crystal; space group; functional; result
LiFeAs; P4/nmm; r2SCAN; "volume of the conventional unit cell 94.38 Å³; number of atoms in the cell 6; volume per atom 15.73 Å³"
Ag5InGa2; Immm; r2SCAN; "unit cell volume 286.2 Å³; number of atoms in the cell 16"